r2SCAN+U predicts that triclinic F7 Fe6 O5 [P1, no. 1] has an electron DOS effective mass of 21 m_0, a conduction band effective density of states Nc at room temperature of 2.3e+21 cm⁻³, an energy separation to the next conduction band of the same spin of 0.01 eV, an energy offset to the CBM of the other spin channel of 0.01 eV, a hole density-of-states effective mass of 16 m_0 and a Nv at room temperature of 1.6e+21 cm⁻³.
r2SCAN+rVV10 gives trigonal In2Se3 (indium(III) selenide) [P-3m1, no. 164] an electron DOS effective mass of 0.58 m_0, a conduction band effective density of states Nc at room temperature of 1.1e+19 cm⁻³, a spacing of the two lowest CBs of 2.82 eV, a hole effective mass mh* of 0.70 m_0, a hole density-of-states effective mass of 4.0 m_0 and a Nv at room temperature of 2e+20 cm⁻³.
r2SCAN+rVV10 gives triclinic C17H15ClO3S [P-1, no. 2] an electron DOS effective mass of 7.9 m_0, a conduction band effective density of states Nc at room temperature of 5.6e+20 cm⁻³, a spacing of the two lowest CBs of 0.01 eV, a hole effective mass mh* of 17 m_0, a hole density-of-states effective mass of 10 m_0 and a Nv at room temperature of 8.5e+20 cm⁻³.
r²SCAN predicts that EuBi(PO4)2 [I-4m2] has an electron DOS effective mass of 21 m_0, a conduction band effective density of states Nc at room temperature of 2.4e+21 cm⁻³, an energy separation to the next conduction band of the same spin of 4.84 eV, an energy offset to the CBM of the other spin channel of 3.84 eV, a hole effective mass mh* of 1.4 m_0 and a hole density-of-states effective mass of 1.0 m_0.